First-principles data

DFT-r2SCAN predicts that TiWZn in P4/nmm has a mean atomic volume of 15.7 Å³ per atom.